First-principles data

Task: estimate the MACE-MPA-0 (machine-learned potential) result for tetragonal SrPbHfTiO6 (space group I-4, tetragonal).
Answer: cell volume V (20 atoms) 264.9 Å³

Q: What does MACE-MPA-0 (machine-learned potential) give for orthorhombic CaAgO2 (space group Cmme, orthorhombic)?
A: The cell volume V (Z = 4) is 221.0 Å³.

Q: What does r2SCAN meta-GGA give for Rb3AgMo2O8 (space group P-3m1)?
A: The cell volume V is 257.6 Å³ and the number of atoms in the cell is 14.

Task: estimate the PET-OMat-S (machine-learned potential) result for rhombohedral Ge2Si3C3Sn2 (space group R3m, rhombohedral).
Answer: cell volume V (hexagonal axes, Z = 3) 512.3 Å³

Q: What does r2SCAN meta-GGA give for tetragonal Sc2RhGa2 (space group P4/mbm, tetragonal)?
A: The cell volume V (10 atoms) is 175.6 Å³ and the volume per atom is 17.56 Å³.

Task: estimate the HSE06+D3(BJ) result for Hf2NbSnS8 (space group P2/m).
Answer: cell volume V (Z = 1) 246.1 Å³ and volume per atom 20.51 Å³

Task: estimate the r2SCAN meta-GGA result for WRu4Ag3 (space group I4/mmm).
Answer: cell volume V 241.6 Å³ and number of formula units Z 2

Q: What does MACE-MPA-0 (machine-learned potential) give for FeCo6Pd2 (space group C2/m)?
A: The cell volume V (Z = 2) is 221.2 Å³ and the volume per atom is 12.29 Å³.

Task: estimate the r2SCAN meta-GGA result for orthorhombic NaCd11In2 (space group Ibam, orthorhombic).
Answer: cell volume V 1359 Å³ and number of formula units Z 4

Task: estimate the r2SCAN meta-GGA result for monoclinic NbSeIBr2 (space group P2/c, monoclinic).
Answer: cell volume V (Z = 4) 655.2 Å³

Q: What does DFT (PBEsol) give for rhombohedral Ni3Pb4 (space group R-3m, rhombohedral)?
A: The cell volume V (hexagonal axes) is 422.2 Å³ and the number of atoms in the cell is 21.

Task: estimate the DFT (PBEsol) result for tetragonal ordered Cs0.5Na0.5MgAs (space group P4mm, tetragonal).
Answer: cell volume V 169.8 Å³ and number of atoms in the cell 6

Task: estimate the MACE-MPA-0 (machine-learned potential) result for FeCo5Zn2 (space group I4/mmm).
Answer: cell volume V 188.8 Å³ and number of formula units Z 2

Task: estimate the DFT (PBE) result for WMoN2 (space group P3m1).
Answer: cell volume V 47.33 Å³ and number of formula units Z 1

Task: estimate the HISS result for orthorhombic NbMo2C2N (space group Amm2, orthorhombic).
Answer: cell volume V (Z = 2) 122.7 Å³

Task: estimate the HSE06 hybrid DFT result for IrAlF6 (space group R-3).
Answer: cell volume V (hexagonal axes) 283.7 Å³, number of formula units Z 3 and volume per atom 11.82 Å³

Task: estimate the DFT (PBEsol) result for Rb2SrZn2SeS3 (space group Cm).
Answer: cell volume V 476.1 Å³ and number of atoms in the cell 18

Task: estimate the vdW-DF-cx result for tetragonal ordered AgBr0.5Cl0.5 (space group P4mm, tetragonal).
Answer: cell volume V 87.48 Å³ and number of atoms in the cell 4

Q: What does PET-OMat-S (machine-learned potential) give for monoclinic La2PdNiCu (space group P2_1/m, monoclinic)?
A: The cell volume V is 218.5 Å³ and the number of atoms in the cell is 10.

Task: estimate the HSE06 hybrid DFT result for monoclinic Ga4AlPN3Sb (space group Cm, monoclinic).
Answer: cell volume V (Z = 2) 307.4 Å³

Task: estimate the r2SCAN+rVV10 result for monoclinic C8H7BrO (space group Cc, monoclinic).
Answer: cell volume V 715.4 Å³ and number of formula units Z 4

Q: What does SevenNet-0 (machine-learned potential) give for tetragonal LaCdIn2Al4 (space group P4/mmm, tetragonal)?
A: The cell volume V (Z = 1) is 190.2 Å³ and the volume per atom is 23.77 Å³.

Q: What does r2SCAN meta-GGA give for tetragonal ZrBe2As (space group P4/nmm, tetragonal)?
A: The cell volume V (8 atoms) is 118.7 Å³.

Q: What does optB88-vdW give for tetragonal Au2SnSb (space group P4/mmm, tetragonal)?
A: The cell volume V (4 atoms) is 97.45 Å³ and the volume per atom is 24.36 Å³.

Task: estimate the r2SCAN meta-GGA result for B1-MoN (space group Fm-3m, cubic).
Answer: cell volume V (8 atoms) 81.17 Å³ and volume per atom 10.15 Å³

Task: estimate the SevenNet-0 (machine-learned potential) result for rhombohedral SrCO3 (space group R3m, rhombohedral).
Answer: cell volume V (hexagonal axes, Z = 3) 201.6 Å³

Task: estimate the DFT (PBEsol) result for Ba2In7Sn (space group P-4m2).
Answer: cell volume V (Z = 1) 296.1 Å³

Q: What does r2SCAN meta-GGA give for monoclinic Na2In3Br5 (space group C2/m, monoclinic)?
A: The cell volume V (Z = 2) is 642.4 Å³.

Task: estimate the PET-MAD-S 1.6 (machine-learned potential) result for tetragonal Zr2Ag (space group I4/mmm, tetragonal).
Answer: cell volume V 128.4 Å³ and number of formula units Z 2

Task: estimate the PET-MAD-S 1.6 (machine-learned potential) result for tetragonal NbP (space group I4_1md, tetragonal).
Answer: cell volume V (8 atoms) 127.8 Å³

Task: estimate the rev-vdW-DF2 result for rock-salt GeSe (space group Fm-3m).
Answer: cell volume V 179.0 Å³, number of atoms in the cell 8 and volume per atom 22.37 Å³

Task: estimate the r2SCAN meta-GGA result for SrZnSn5 (space group P3m1).
Answer: cell volume V 2484 Å³ and number of atoms in the cell 77